Within r²SCAN, a neutral Sr-site vacancy in orthorhombic Sr3Pt2In2 intermetallic in Pbcm (Wyckoff position 8e at (0.35, 0.6, 0.09), Sr-rich limit) is found to have a formation energy before relaxation of 2.60 eV and a Δμ_tot of 0.0 μB. Within LDA, tetragonal Cu2La2Sb2N in I4/mmm is found to have a formation enthalpy of -0.6 eV per atom. Within r2SCAN shifted to the HSE06 gap, trigonal lead palladium uranium oxide (PbPdUO6) in P-31c is found to have a no(589 nm) of 2.88 and a RI at 589 nm (along c) of 2.73. Within r2SCAN+rVV10, amorphous Bi58Nb42 oxide (remark: a learned potential made the glass; this method failed its lab check; its conductivities tend to be low) is found to have an Allen-Feldman thermal conductivity at 100 K of 0.297 W/(m·K), an Allen-Feldman thermal conductivity at 150 K of 0.401 W/(m·K), an Allen-Feldman thermal conductivity at 200 K of 0.478 W/(m·K), an Allen-Feldman thermal conductivity at 250 K of 0.534 W/(m·K), an Allen-Feldman thermal conductivity at 400 K of 0.624 W/(m·K) and an Allen-Feldman thermal conductivity at 500 K of 0.653 W/(m·K). Within HSE06+D3, orthorhombic thallium titanium tantalum oxide (TlTiTaO5) in Pnma is found to have a theoretical E_gap of 4.2 eV. Within r²SCAN, triclinic copper titanium sulfide (CuTi5S10) in P-1 is found to have a 3d-projected local density of states at the Fermi level per eV per copper atom of 0.14, a 3d-projected local density of states at the Fermi level per eV per titanium atom of 0.89 and a 3p-projected local density of states at the Fermi level per eV per sulfur atom of 0.095. Within r²SCAN, a neutral Sr-site vacancy in scheelite-type strontium molybdate in I41/a (Sr-rich conditions) is found to have a Δμ_tot of 0.0 μB. Substitutional vanadium on the Sn site in monoclinic Ag2CdSnSe3S in Cm was studied in r2SCAN+rVV10 with HSE06 band edges, where its emission FWHM at 300 K for electron capture in charge state +1 equals 0.25 eV. wurtzite ZnO in P63mc (+2.25% shear strain between [11-20] and [1-100]) was studied in TASK, where its directionally averaged hole effective mass (harmonic mean) equals 0.836 m₀. When unstrained ZnO (P63mc) is measured, the hole mass is 0.59 m_e (overall value). Within r²SCAN, TaMnFe2C in P4/mmm is found to have an average net Bader charge per Ta atom of 1.08 e, an average net Bader charge per Mn atom of 0.20 e, an average net Bader charge per Fe atom of 0.07 e and an average net Bader charge per C atom of -1.41 e. MgZrN2 in Pnma was studied in r²SCAN, where its formation enthalpy equals -1.6 eV per atom. orthorhombic barium strontium silver germanide (BaSrAgGe3) in Fmmm was studied in r²SCAN, where its density of electronic states at εF equals 0.19 per eV per atom. CdP2(100) with a CuAu3(110) overlayer was studied in r2SCAN+rVV10, where its shortest distance across the interface equals 2.34 Å and its interfacial dipole shift equals 0.88 eV. orthorhombic CuInZrSe2S in Cmcm was studied in HSE06 + SOC, where its intrinsic Seebeck coefficient at 600 K equals 140 μV/K and its intrinsic Seebeck coefficient at 900 K equals 82 μV/K. Within r2SCAN+rVV10, triclinic ZnIn2SeS3 in P1 (at 300 kelvin) is found to have a lattice component of thermal conductivity (κl) of 6.4 W/(m·K), an isotope-pure lattice thermal conductivity (LTC) of 6.5 W/(m·K), a lattice thermal conductivity κL for 100 nm grains of 3.2 W/(m·K), a thermal diffusivity α (lattice only) of 4.1 mm²/s, a constant-volume volumetric heat capacity ρc_v of 1.56 MJ/(m³ K) and a heat-capacity-weighted mean anharmonic linewidth relative to frequency (%) of 1.3. Within r²SCAN, hexagonal dizirconium silicide in P-62m is found to have a net magnetization of 0.0 μB per atom. Within r2SCAN+rVV10, TlAgZrCl6 in P-31c is found to have a magnitude of the Zr quadrupole coupling constant of 3.43 MHz, a frequency of the uppermost Zr NQR line of 1.03 MHz, an EFG tensor eigenvalue Vzz for Cl of 5.10 ×10²¹ V/m², an asymmetry parameter of the electric field gradient at Cl of 0.79, a magnitude of the Cl quadrupole coupling constant of 10.1 MHz and a frequency of the uppermost Cl NQR line of 5.53 MHz. monoclinic barium tantalum nitride (BaTa2N4) in Cc was studied in r²SCAN, where its me* along b equals 1.3 m₀, its mn* at 21° to the bc-plane normal equals 1.8 m₀ and its electron effective mass along a direction 21° from [001] equals 3.6 m₀. Within r2SCAN+rVV10 with HSE06 band edges, substitutional C on the Sb site in tetragonal ordered GaSb0.75As0.25 in I-42m (Wyckoff position 4d (0, 0.5, 0.25), growth conditions most favorable for the defect) is found to have a defect formation enthalpy with the Fermi energy at midgap of 1.81 eV. Ba2InUO6 in I4/m was studied in r2SCAN+U, where its number of electrons in occupied 6d states per U atom equals 1.7, its mean energy of the filled uranium 6d states measured from the valence band edge equals -3.76 eV, its number of electrons in occupied 5f states per U atom equals 2.6, its mean energy of the filled uranium 5f states measured from the valence band edge equals -1.60 eV, its number of electrons in occupied 2p states per O atom equals 4.9 and its mean energy of the filled oxygen 2p states measured from the valence band edge equals -2.80 eV. Interstitial Si in ZrSi2O6 in C2/c (in the growth that favours it most) was studied in r2SCAN with HSE06 band edges, where its defect formation enthalpy with the Fermi energy at midgap equals 2.49 eV. Substitutional Li on the Ca site in orthorhombic CaAlO(BO3) in Ccc2 was studied in DD-RSH-CAM (remark: further charges may be stable), where its (0/−) CTL above the VBM equals 3.43 eV and its (0/−) CTL below the CBM equals 5.80 eV. Within r²SCAN, the (100) surface of SmTl in Pm-3m (ending in Tl over Sm) is found to have a vacuum work function of 4.1 eV. Within r2SCAN with HSE06 band edges, Ta2B/4H-SiC(000-1) (remark: this method failed its lab check) is found to have a Schottky barrier height for electrons of 1.37 eV and a Schottky barrier height for holes of 1.77 eV. Within r²SCAN, monoclinic Ba2Bi2O2Te3 in C2/m (remark: doubtful) is found to have an average electron effective mass of 0.28 m₀. monoclinic C12H14CaN8 in P21/c was studied in r2SCAN+rVV10, where its EFG tensor eigenvalue Vzz for Ca equals -0.53 ×10²¹ V/m², its asymmetry parameter of the electric field gradient at Ca equals 0.84, its magnitude of the Ca quadrupole coupling constant equals 0.523 MHz and its frequency of the uppermost Ca NQR line equals 0.104 MHz. Within r²SCAN, monoclinic lanthanum aluminum germanide (La3Al2Ge4) in C2/m is found to have an elastic stiffness constant C44 of 44.0 GPa, an elastic stiffness constant C55 of 14.1 GPa, an elastic stiffness constant C66 of 34.0 GPa, an elastic stiffness constant C15 of -12.2 GPa, an elastic stiffness constant C25 of -2.3 GPa and an elastic stiffness constant C35 of -0.2 GPa. A neutral Ga vacancy in LaPdGa in Pnma (Ga-rich) was studied in r²SCAN, where its formation energy before relaxation equals 1.96 eV and its Δμ_tot equals 0.0 μB. Within r²SCAN, Na3CuF7 in Cm is found to have a hole effective mass along b of 27 m₀. Within r2SCAN+rVV10, orthorhombic Sr4(CN2)N2 in Pnma is found to have a bulk modulus B of 56 GPa. Within PBEsol, the (102) surface of CaNi2Ge2 in I4/mmm (no spin) is found to have a vacuum work function of 3.7 eV. Within r2SCAN+rVV10, C4H4N2O10V4Zn in Cmcm is found to have an electron DOS effective mass of 4.9 m₀, a conduction band effective density of states Nc at 300 K of 2.7e+20 cm⁻³, an E(next same-spin CB) − E(lowest CB) of 0.00 eV, an exchange splitting between the conduction band minima of the two spin channels of 0.20 eV, a hole effective mass mh* of 4.4 m₀ and a mh* (DOS) of 6.0 m₀.